{"formula": "SnGeC", "sg": "P3̄m1", "xc": "r²SCAN", "unit cell volume [Å³]": 403.6, "number of atoms in the cell": 18, "volume per atom [Å³]": 22.42}
{"formula": "Fe₃SnAl₂", "sg": "P4/mmm", "xc": "vdW-DF-cx", "remark": "doubtful: the cell isn't fully relaxed", "unit cell volume (6 atoms) [Å³]": 76.74, "volume per atom [Å³]": 12.79}
{"formula": "FeNi2", "sg": "I4/mmm", "xc": "EAM (force field)", "volume of the unit cell (Z = 2) [Å³]": 62.88}
{"formula": "Hg₂Pb", "sg": "P6₂22", "xc": "r²SCAN", "volume of the unit cell (Z = 3) [Å³]": 242.7}
{"formula": "D0a TiCu₃", "xc": "EAM (force field)", "unit cell volume [Å³]": 106.2, "number of atoms in the cell": 8}
{"formula": "SrLaSi4", "sg": "P2/c", "xc": "MACE-MPA-0 (machine-learned potential)", "unit cell volume [Å³]": 264.4, "number of atoms in the cell": 12, "volume per atom [Å³]": 22.03}
{"formula": "VPdSi", "sg": "Pnma", "xc": "GGA-PBEsol", "conventional cell volume (12 atoms) [Å³]": 163.4, "volume per atom [Å³]": 13.62}
{"formula": "SiTe (silicon monotelluride)", "sg": "Cmc2₁", "xc": "LDA", "conventional cell volume [Å³]": 211.0, "number of atoms in the cell": 8}
{"formula": "GaAlNP", "sg": "Pmm2", "xc": "rev-vdW-DF2", "conventional cell volume [Å³]": 61.27, "number of formula units Z": 1}
{"formula": "Ca(N₃)₂ (calcium azide)", "sg": "Fddd", "xc": "r²SCAN", "unit cell volume (Z = 8) [Å³]": 736.4}
{"formula": "LaYBeSiO₆", "sg": "P4/nmm", "xc": "HSE", "cell volume (Z = 2) [Å³]": 193.4, "volume per atom [Å³]": 9.670}
{"formula": "Li3N-type sodium nitride", "xc": "GGA-PBEsol", "unit-cell volume (Z = 1) [Å³]": 80.03, "volume per atom [Å³]": 20.01}
{"formula": "SrFe₂Sn₂", "sg": "Pmmn", "xc": "r²SCAN", "unit cell volume [Å³]": 230.5, "number of atoms in the cell": 10}
{"formula": "Tl₂MnSiTe₄", "sg": "I4̄2m", "xc": "r2SCAN+rVV10", "volume of the unit cell (Z = 2) [Å³]": 495.7, "volume per atom [Å³]": 30.98}
{"formula": "Zr₂S", "sg": "P6₃/mmc", "xc": "r²SCAN", "unit cell volume (Z = 2) [Å³]": 122.7}
{"formula": "hexagonal Mn₅Si₃", "xc": "LAK", "volume of the conventional unit cell [Å³]": 212.2, "number of atoms in the cell": 16}